Computed values

crystal & symmetry & functional & remark & result \\
\hline
nickel cobalt germanide (NiCo₄Ge₂) & R-3m & r²SCAN & doubtful & volume of the conventional unit cell (hexagonal axes) 252.2 Å³; number of atoms in the cell 21 \\
Hf₃NbC₂N₂ & R3m & r²SCAN & - & volume of the conventional unit cell (hexagonal axes, Z = 3) 283.2 Å³; volume per atom 11.80 Å³ \\
AuInSe2 & R-3m & PET-OMAD-S (machine-learned potential) & - & volume of the conventional unit cell (hexagonal axes) 326.1 Å³; number of atoms in the cell 12 \\
Sc₄GeTe₃ & Pm-3m & GAM & - & volume of the conventional unit cell 200.1 Å³; number of atoms in the cell 8; volume per atom 25.01 Å³ \\
zinc-blende ZnS & - & r2SCAN0 & - & volume of the conventional unit cell (8 atoms) 156.8 Å³; volume per atom 19.60 Å³ \\
CaMgBi₃ intermetallic & Pbcm & r2SCAN+rVV10 & - & volume of the conventional unit cell (20 atoms) 583.8 Å³; volume per atom 29.19 Å³ \\
hafnium zirconium carbide (Hf₅ZrC₆) & C2/m & r²SCAN & - & volume of the conventional unit cell 302.2 Å³; number of atoms in the cell 24 \\
L12 AgPd₃ & - & EAM (force field) & - & volume of the conventional unit cell (Z = 1) 60.69 Å³ \\
Rb₃Sb₂Br₉ & P-3m1 & r²SCAN & - & volume of the conventional unit cell (14 atoms) 520.2 Å³ \\
copper cadmium arsenide (CuCdAs) & P6₃mc & PET-MAD-S 1.6 (machine-learned potential) & - & volume of the conventional unit cell 125.9 Å³; number of atoms in the cell 6 \\
GeSi2N4 & Pm & PBE & - & volume of the conventional unit cell (Z = 2) 157.9 Å³ \\
KYGeO₄ & Pnma & r2SCAN+rVV10 & - & volume of the conventional unit cell (28 atoms) 422.5 Å³ \\
barium cadmium hydride (Ba₂CdH₆) & P-3m1 & HSE06 & - & volume of the conventional unit cell (9 atoms) 130.9 Å³ \\
Ti₂Mn₂NiRuAl₂ & P-4m2 & r²SCAN & - & volume of the conventional unit cell 107.9 Å³; number of formula units Z 1 \\
K6NaMg7H8F13 & Pmm2 & r²SCAN & - & volume of the conventional unit cell (35 atoms) 436.5 Å³ \\
Fe2CoPt3 & Cmmm & EAM (force field) & - & volume of the conventional unit cell 308.2 Å³; number of atoms in the cell 24 \\
lanthanum tungsten carbide (La₂W₂C₃) & C2/m & WC & - & volume of the conventional unit cell 240.0 Å³; number of atoms in the cell 14 \\
rubidium aluminum iodide (RbAl₂I₇) & Fdd2 & PBE & - & volume of the conventional unit cell 7174 Å³; number of atoms in the cell 80 \\
In₂Bi₂SSeTe₄ & Cm & LDA & - & volume of the conventional unit cell 577.2 Å³; number of formula units Z 2 \\
zinc nickel iron oxide (ZnNiFe₄O₈) & R3m & r²SCAN & - & volume of the conventional unit cell (hexagonal axes, 42 atoms) 439.3 Å³; volume per atom 10.46 Å³ \\
Sc₂LiAlGa intermetallic & Pmc2₁ & GAM & doubtful: it relaxed to a cell whose proportions differ from the given one's by over 8% & volume of the conventional unit cell 190.9 Å³; number of atoms in the cell 10; volume per atom 19.09 Å³ \\
Zr₃Ti₃Ge₂Sb & P-62m & HISS & - & volume of the conventional unit cell (9 atoms) 167.5 Å³ \\
GaAl₃As₂Sb₂ & Cm & PBEsol & - & volume of the conventional unit cell 412.7 Å³; number of atoms in the cell 16 \\
GdYb(PO₄)₂ & I-4m2 & r²SCAN & - & volume of the conventional unit cell 289.0 Å³; number of formula units Z 2; volume per atom 12.04 Å³ \\